Simulation summary

MoNbCN (P4/mmm) | r²SCAN | average DOS within approximately ±0.4 eV of the Fermi level 0.564 states/eV per atom
Cu4Ag2PdIn3Sn2 (Pm), uniaxially strained by +2% along [001] | GGA-PBEsol | average DOS within approximately ±0.4 eV of the Fermi level 0.357 states/eV per atom | σ_uniaxial (tensile > 0) 1.024 GPa
Ca2CoCuN2 (Pmmm) | GGA-PBEsol | average DOS within approximately ±0.4 eV of the Fermi level 0.439 states/eV per atom | largest local spin magnetic moment μ_spin 0.848 Bohr magnetons
CaAuAl4Ge2 (R-3m), In replacing Al (InAl) (next to 1 Au and 3 Ge), 1 out of 16 | HSE | average DOS within approximately ±0.4 eV of the Fermi level 0.158 states/eV per atom
WAl12 (Im-3), Be replacing Al (BeAl), with 4.17% beryllium | v2-sregTM | average DOS within approximately ±0.4 eV of the Fermi level 0.379 states/eV per atom
Ni2Al9 (P21/c), neutral Al vacancy defect (VAl) (site 5 of 5), 44 atoms/cell | r²SCAN | average DOS within approximately ±0.4 eV of the Fermi level 0.294 states/eV per atom
PuReB2 (Pnma), neutral Re-on-Pu antisite defect (RePu), 32 atoms/cell | GGA-PBEsol | average DOS within approximately ±0.4 eV of the Fermi level 1.196 states/eV per atom | spin polarisation in the vicinity of the Fermi level 9.54 % | cell spin magnetic moment 4.149 Bohr magnetons | largest local spin magnetic moment μ_spin 3.992 Bohr magnetons
CaPbCu4O6 (Pmm2) | MVS | average DOS within approximately ±0.4 eV of the Fermi level 0.332 states/eV per atom
cubic perovskite SrNbO3 | TPSS | average DOS within approximately ±0.4 eV of the Fermi level 0.242 states/eV per atom
Fe14AlSi (P4/mmm), neutral Fe vacancy defect (VFe) (site 1 of 5), 32 atoms/cell | r²SCAN | average DOS within approximately ±0.4 eV of the Fermi level 0.577 states/eV per atom | spin polarisation in the vicinity of the Fermi level -36.96 % | cell spin magnetic moment 68.86 Bohr magnetons | largest local spin magnetic moment μ_spin 2.808 Bohr magnetons
Y2Co5Ni5 (Pmmm) | r²SCAN | average DOS within approximately ±0.4 eV of the Fermi level 0.845 states/eV per atom | spin polarisation in the vicinity of the Fermi level -62.97 % | largest local spin magnetic moment μ_spin 1.891 Bohr magnetons
CoNi2Cu3Al6 (Pm) | r²SCAN | average DOS within approximately ±0.4 eV of the Fermi level 0.267 states/eV per atom | spin polarisation in the vicinity of the Fermi level -2.61 % | isotropic shear modulus μ (Hill approximation) 79.33 GPa | E_Hill 203.6 GPa | largest local spin magnetic moment μ_spin 0.791 Bohr magnetons | Poisson's ratio νH in the Hill approximation 0.283
TiTaIr2Co4 (P4mm) | GGA-PBEsol | average DOS within approximately ±0.4 eV of the Fermi level 1.027 states/eV per atom
Nb3S4 (P63/m), Fe replacing Nb (FeNb), with 8.33% iron | r²SCAN | average DOS within approximately ±0.4 eV of the Fermi level 0.377 states/eV per atom | spin polarisation in the vicinity of the Fermi level -0.45 % | cell spin magnetic moment 2.596 Bohr magnetons | largest local spin magnetic moment μ_spin 3.027 Bohr magnetons
MgY3C (Pm-3m) | HSE | average DOS within approximately ±0.4 eV of the Fermi level 0.743 states/eV per atom
FeRh3AlGa (I4/mmm) | HSE | average DOS within approximately ±0.4 eV of the Fermi level 0.268 states/eV per atom | spin polarisation in the vicinity of the Fermi level -32.63 % | largest local spin magnetic moment μ_spin 3.712 Bohr magnetons | energy of mixing ΔE_mix (reference states: FeRh3Al2 and FeRh3Ga2, both in space group P4/mmm) 0.449 meV atom⁻¹